Calculated properties

r2SCAN+rVV10 predicts that SrAg2As2 (space group I4/mmm) has a cell volume V (10 atoms) of 218.6 Å³.
PBEsol predicts that CuHg2GaSe4 (space group Fmm2) has a cell volume V (Z = 4) of 805.4 Å³ and a volume per atom of 25.17 Å³.
r2SCAN+D4 gives BaIn2Te4 (space group P4/nbm) a unit-cell volume of 530.6 Å³ and a number of atoms in the cell of 14.
PET-OMAD-S (machine-learned potential) predicts that In8P7As (space group Fmm2) has a volume of the conventional unit cell of 1648 Å³ and a number of formula units Z of 4.
HSE06 gives Co$_{3}$Ga$_{2}$Ge (space group Cmmm, orthorhombic) a unit cell volume of 141.9 Å³ and a number of atoms in the cell of 12.
PBEsol predicts that ordered Si$_{0.5}$Ge$_{0.5}$ (space group P-6m2, hexagonal) has a cell volume V (4 atoms) of 84.95 Å³.
r²SCAN predicts that Y$_{4}$V$_{3}$GaO$_{12}$ (space group P-1, triclinic) has a volume of the unit cell of 223.0 Å³, a number of atoms in the cell of 20 and a volume per atom of 11.15 Å³.
LDA+U gives ZnAl$_{2}$Se$_{3}$S (space group Cm, monoclinic) a volume of the conventional unit cell of 304.3 Å³, a number of atoms in the cell of 14 and a volume per atom of 21.74 Å³.
LDA predicts that TlNaS (space group P4/nmm) has a unit-cell volume (Z = 2) of 138.9 Å³.
Stillinger-Weber (force field) gives Cd$_{5}$S$_{3}$SeTe (space group Imm2, orthorhombic) a conventional cell volume of 541.0 Å³ and a number of formula units Z of 2.
PET-OMAD-S (machine-learned potential) predicts that fcc Au has a unit cell volume of 67.75 Å³ and a number of atoms in the cell of 4.
HSE06 predicts that MnAlSn (space group Pnma, orthorhombic) has a unit cell volume (Z = 4) of 181.1 Å³ and a volume per atom of 15.09 Å³.
r²SCAN predicts that rock-salt TiC (space group Fm-3m) has a unit cell volume (8 atoms) of 81.35 Å³ and a volume per atom of 10.17 Å³.
MACE-MPA-0 (machine-learned potential) gives Ba$_{2}$LaAg$_{5}$S$_{6}$ (space group C2/m, monoclinic) a volume of the unit cell of 687.8 Å³ and a number of formula units Z of 2.
HSE06 gives Cu$_{2}$Ga$_{2}$Se$_{3}$S (space group C2, monoclinic) a unit cell volume of 341.0 Å³, a number of atoms in the cell of 16 and a volume per atom of 21.31 Å³.
MACE-MPA-0 (machine-learned potential) predicts that Ti$_{2}$Au$_{3}$In$_{3}$ (space group Amm2, orthorhombic) has a unit cell volume (16 atoms) of 301.7 Å³ and a volume per atom of 18.85 Å³.
optB88-vdW predicts that SrIrGe$_{3}$ (space group Fmm2, orthorhombic) has a unit cell volume of 427.7 Å³ and a number of formula units Z of 4.
PBEsol predicts that Ba$_{2}$NH (space group R-3m, rhombohedral) has a cell volume (hexagonal axes, 12 atoms) of 278.7 Å³.
r²SCAN predicts that Hf$_{3}$Ni$_{7}$ (space group P-1, triclinic) has a unit cell volume of 266.0 Å³ and a number of formula units Z of 2.
PBE gives ordered Sn$_{0.5}$Si$_{0.5}$O$_{2}$ (space group P2$_{1}$, monoclinic) a unit cell volume (12 atoms) of 221.7 Å³.
r²SCAN predicts that Sc$_{3}$RhGaAl$_{2}$Sn$_{2}$ (space group Amm2, orthorhombic) has a unit cell volume of 349.4 Å³, a number of atoms in the cell of 18 and a volume per atom of 19.41 Å³.
r2SCAN-L predicts that TiCuAl$_{3}$ (space group P3m1, trigonal) has a unit cell volume (5 atoms) of 81.85 Å³ and a volume per atom of 16.37 Å³.
r²SCAN gives CsRb$_{2}$K$_{2}$LiBi$_{2}$ (space group R-3m, rhombohedral) a conventional cell volume (hexagonal axes) of 1024 Å³ and a number of formula units Z of 3.
optB88-vdW predicts that HfPtGa (space group P63/mmc) has a unit cell volume of 103.0 Å³ and a number of atoms in the cell of 6.